First-principles data

Task: estimate the MACE-MPA-0 (machine-learned potential) result for Ta2NbCN2 in Pm.
Answer: cell volume V (Z = 1) 70.07 Å³